DFT results

* LuScO2I2 [C2/m]: r²SCAN+rVV10 distance to the convex hull 7 meV per atom, atomization energy per atom 5.79 eV atom⁻¹, D_calc 5.99 g cm⁻³, formation enthalpy with spin-orbit coupling -2.878 eV atom⁻¹
* natrolite (Na2Al2Si3O10·2H2O): r2SCAN distance to the convex hull 0.0 meV per atom, atomization energy per atom 5.40 eV atom⁻¹, D_calc 2.26 g cm⁻³; vs measured: density = 2.245 g/cm³ (natrolite, 298 K, X-ray density)
* C17H16INO2 [P21]: r²SCAN+rVV10 distance to the convex hull 209 meV per atom, atomization energy per atom 4.99 eV atom⁻¹, D_calc 1.71 g cm⁻³, formation enthalpy with spin-orbit coupling -0.114 eV atom⁻¹
* PdV2S4 [P-1]: r2SCAN distance to the convex hull 56 meV per atom, atomization energy per atom 4.57 eV atom⁻¹, D_calc 4.61 g cm⁻³